DFT results

BaGa2MgPd2 (#164) by r²SCAN (remark: metallic, and in good metals electrons carry most of the heat) -> B/G 2.24, longitudinal acoustic velocity 3.93 km s⁻¹, v_t 2.08 km s⁻¹, average sound velocity 2.32 km s⁻¹, T_Debye 247 K, minimum lattice thermal conductivity 0.58 W m-1 K-1
IrPdSn2Sr (#129) by r²SCAN (remark: metallic, and in good metals electrons carry most of the heat) -> B/G 2.43, longitudinal acoustic velocity 4.00 km s⁻¹, v_t 2.06 km s⁻¹, average sound velocity 2.31 km s⁻¹, T_Debye 243 K, minimum lattice thermal conductivity 0.57 W m-1 K-1
CoFeS4 (#10) by r²SCAN (remark: metallic, and in good metals electrons carry most of the heat) -> B/G 1.37, longitudinal acoustic velocity 7.41 km s⁻¹, v_t 4.51 km s⁻¹, average sound velocity 4.98 km s⁻¹, T_Debye 616 K, minimum lattice thermal conductivity 1.6 W m-1 K-1
perovskite-type rubidium niobate (#38) by r²SCAN -> B/G 2.27, longitudinal acoustic velocity 5.22 km s⁻¹, v_t 2.75 km s⁻¹, average sound velocity 3.08 km s⁻¹, T_Debye 382 K, minimum lattice thermal conductivity 1.0 W m-1 K-1
AsPdV6 (#200) by r²SCAN (remark: metallic, and in good metals electrons carry most of the heat) -> B/G 2.14, longitudinal acoustic velocity 6.62 km s⁻¹, v_t 3.56 km s⁻¹, average sound velocity 3.97 km s⁻¹, T_Debye 497 K, minimum lattice thermal conductivity 1.4 W m-1 K-1
Ti9O17 (P-1) by r2SCAN+U -> B/G 2.09, longitudinal acoustic velocity 8.91 km s⁻¹, v_t 4.82 km s⁻¹, average sound velocity 5.38 km s⁻¹, T_Debye 729 K, minimum lattice thermal conductivity 2.1 W m-1 K-1
Au4MgSnZn2 (#166) by r²SCAN (remark: metallic, and in good metals electrons carry most of the heat) -> B/G 6.41, longitudinal acoustic velocity 2.83 km s⁻¹, v_t 1.02 km s⁻¹, average sound velocity 1.15 km s⁻¹, T_Debye 131 K, minimum lattice thermal conductivity 0.39 W m-1 K-1
cubic K2SiF6 (Fm-3m) by r²SCAN -> B/G 2.09, longitudinal acoustic velocity 3.79 km s⁻¹, v_t 2.05 km s⁻¹, average sound velocity 2.28 km s⁻¹, T_Debye 279 K, minimum lattice thermal conductivity 0.74 W m-1 K-1
Er2PbPd2 (#127) by r²SCAN (remark: metallic, and in good metals electrons carry most of the heat) -> B/G 2.90, longitudinal acoustic velocity 3.45 km s⁻¹, v_t 1.68 km s⁻¹, average sound velocity 1.89 km s⁻¹, T_Debye 201 K, minimum lattice thermal conductivity 0.49 W m-1 K-1
Sn3Zr5 (#193) by r²SCAN (remark: metallic, and in good metals electrons carry most of the heat) -> B/G 1.89, longitudinal acoustic velocity 5.05 km s⁻¹, v_t 2.81 km s⁻¹, average sound velocity 3.13 km s⁻¹, T_Debye 329 K, minimum lattice thermal conductivity 0.74 W m-1 K-1
Sr3Ga3TaSi2O14 (P321) by r²SCAN -> B/G 2.08, longitudinal acoustic velocity 5.82 km s⁻¹, v_t 3.15 km s⁻¹, average sound velocity 3.52 km s⁻¹, T_Debye 443 K, minimum lattice thermal conductivity 1.2 W m-1 K-1
gamma-Fe2O6W by r2SCAN+U -> B/G 2.43, longitudinal acoustic velocity 6.85 km s⁻¹, v_t 3.53 km s⁻¹, average sound velocity 3.95 km s⁻¹, T_Debye 536 K, minimum lattice thermal conductivity 1.6 W m-1 K-1